We ran DFT (r2SCAN) on AlNOSr (Pca2₁) (for T = 600 K) and found that its phononic part of the thermal conductivity for heat flow along the crystallographic a axis is 2.2 W/(m·K), its lattice thermal conductivity along the b axis is 1.7 W/(m·K) and its κ_lat (c axis) is 2.8 W/(m·K). When Rb6MgS4 (P63mc) (at 300 K) is calculated with r2SCAN+rVV10, the frequency below which phonons contribute 50% of κL in 100 nm grains is 28 cm⁻¹ and the frequency below which phonons contribute 90% of κL in 100 nm grains is 57 cm⁻¹. When AcPt₂Th (R3̄m) is calculated with DFT (r2SCAN), the 6d-projected local density of states at the Fermi level per eV per actinium atom is 0.35, the 5f-projected local density of states at the Fermi level per eV per actinium atom is 0.10, the 6d-projected local density of states at the Fermi level per eV per thorium atom is 0.38, the 5f-projected local density of states at the Fermi level per eV per thorium atom is 0.17 and the 5d-projected local density of states at the Fermi level per eV per platinum atom is 0.041. When iron-nickel-boron glass (85 at.% Fe, 5 at.% Ni and 10 at.% B) is calculated with DFT (r2SCAN) (remark: a learned potential made the glass), the volumetric mass density is 7.542 g/cm3, the mean coordination is 12.4, the avg. bond length is 2.528 Å and the per-atom formation energy is 0.0820 eV atom⁻¹.